Simulation summary

Within DFT (r2SCAN), the Y3AlN(111) surface (No. 221) (top layer N, then Y3Al and, on the other side, top layer Y3Al, then N) is found to have an average surface energy of 1.59 J/m^2 and an average tensile surface stress (τ_11 + τ_22)/2 of 0.2 N/m.

the AgIrSbO6(0001) surface (No. 163) (top layer Ag, then 3 O and, on the other side, top layer 3 O, then IrSb) was studied in DFT (r2SCAN), where its average surface energy equals 0.50 J/m^2 and its average tensile surface stress (τ_11 + τ_22)/2 equals -1.0 N/m.